First-principles data

We ran r²SCAN+rVV10 on P63mc MoN(11-20) on P42/mnm MoO2(101) and found that its W_sep is 3.75 J m⁻² and its shortest nearest-neighbor distance across the interface is 2.04 Å. When SrCaSn(100) grown on hexagonal MoTe₂(0001) is calculated with r²SCAN+rVV10, the W_sep is 0.542 J m⁻², the shortest nearest-neighbor distance across the interface is 3.23 Å and the interfacial dipole shift is -1.81 eV. When BaS(100) grown on LiCl(100) is calculated with r²SCAN+rVV10, the W_sep is 0.34 J m⁻², the shortest nearest-neighbor distance across the interface is 2.41 Å and the interfacial dipole shift is -0.75 eV. We ran r²SCAN+rVV10 on HoTl(100) grown on ZrN(100) and found that its W_sep is 2.40 J m⁻², its shortest nearest-neighbor distance across the interface is 2.49 Å and its work function of the film minus that of the substrate is 1.28 eV. We ran r²SCAN+rVV10 on V-terminated V₃Si(001) with a Zn(0001) overlayer and found that its W_sep is 2.84 J m⁻², its work of adhesion Wad (at most 2γ_metal) is 1.15 J m⁻², its contact angle θ is 0 ° and its vertical distance across the interface is 1.45 Å. We ran r²SCAN+rVV10 on hexagonal NbN(101̄0) grown on LaMg(110) and found that its W_sep is 2.48 J m⁻², its shortest nearest-neighbor distance across the interface is 2.30 Å and its work function of the film minus that of the substrate is 2.20 eV. We ran r²SCAN+rVV10 on Fm-3m ZrN(100) on Fm-3m Al(100) and found that its W_sep is 1.76 J m⁻², its shortest nearest-neighbor distance across the interface is 2.21 Å and its work function of the film minus that of the substrate is -2.20 eV. We ran r²SCAN+rVV10 on F-43m InSb(111)A on R-3c Al2O3(0001) and found that its W_sep is 0.901 J m⁻² and its shortest nearest-neighbor distance across the interface is 2.39 Å. We ran r²SCAN+rVV10 on SnSe(100) [Pnma] grown on Na₂Se(111) and found that its W_sep is 0.353 J m⁻², its shortest nearest-neighbor distance across the interface is 3.08 Å and its interfacial dipole shift is 0.914 eV. We ran r²SCAN+rVV10 on Cu(100) grown on VN(100), lattice match 2 and found that its W_sep is 1.79 J m⁻², its shortest nearest-neighbor distance across the interface is 2.04 Å and its work function of the film minus that of the substrate is 0.883 eV. We ran r²SCAN+rVV10 on Ti₂AlN(0001) grown on CaCN₂(011̄2) (remark: this method failed a lab check: work of separation) and found that its W_sep is 1.53 J m⁻². We ran r²SCAN+rVV10 on P42/nmc ZrO2(101) on R-3m Sb2Te3(0001) and found that its W_sep is 0.381 J m⁻², its shortest nearest-neighbor distance across the interface is 2.97 Å and its interfacial dipole shift is 0.250 eV. We ran r²SCAN+rVV10 on Ca₂Nb₂O₇(110) grown on La₂Zr₂O₇(110) and found that its W_sep is 2.85 J m⁻², its shortest nearest-neighbor distance across the interface is 1.97 Å and its interfacial dipole shift is 1.32 eV. We ran r²SCAN+rVV10 on LiBr(100) grown on Sc₂S₃(001), lattice match 2 and found that its W_sep is 0.427 J m⁻², its shortest nearest-neighbor distance across the interface is 2.50 Å and its interfacial dipole shift is -0.0442 eV. We ran r²SCAN+rVV10 on BaWO₄(001) grown on WSe₂(0001) and found that its W_sep is 0.298 J m⁻², its shortest nearest-neighbor distance across the interface is 3.12 Å and its interfacial dipole shift is -0.0124 eV. We ran r²SCAN+rVV10 on VNi₃(001) grown on c-BN(110) (remark: this method failed a lab check: work of separation) and found that its W_sep is 3.15 J m⁻². We ran r²SCAN+rVV10 on diamond-structured C(110) with a CuZn(110) overlayer (remark: this method failed its lab check) and found that its W_sep is 3.02 J m⁻², its work of adhesion Wad (at most 2γ_metal) is 3.02 J m⁻² and its contact angle θ is 30 °. We ran r²SCAN+rVV10 on NdHg(100) grown on CsCuO(110) (remark: this method failed a lab check: work of separation) and found that its W_sep is 0.78 J m⁻². We ran r²SCAN+rVV10 on GaSb(100) grown on YCuO₂(112̄2) and found that its W_sep is 1.02 J m⁻², its shortest nearest-neighbor distance across the interface is 1.89 Å and its interfacial dipole shift is 1.74 eV. When PbTe(100) grown on NaScO₂(101̄4) is calculated with r²SCAN+rVV10, the W_sep is 0.445 J m⁻², the shortest nearest-neighbor distance across the interface is 2.63 Å and the interfacial dipole shift is 1.23 eV. We ran r²SCAN+rVV10 on CoAl(110) grown on hexagonal La(0001) and found that its W_sep is 2.84 J m⁻², its shortest nearest-neighbor distance across the interface is 2.61 Å and its work function of the film minus that of the substrate is 1.65 eV. We ran r²SCAN+rVV10 on TaN-terminated Ta₂N(1̄21̄1) with a Cu(001) overlayer and found that its W_sep is 3.35 J m⁻², its work of adhesion Wad (at most 2γ_metal) is 3.35 J m⁻², its contact angle θ is 49 ° and its vertical distance across the interface is 2.08 Å. We ran r²SCAN+rVV10 on Fm-3m Pt(111) on Pca21 HfO2(210) (remark: this method failed a lab check: work of separation) and found that its W_sep is 1.60 J m⁻². We ran r²SCAN+rVV10 on MgTe₂(110) grown on SrTiO₃(110) and found that its W_sep is 0.948 J m⁻², its shortest nearest-neighbor distance across the interface is 1.96 Å and its interfacial dipole shift is 1.04 eV.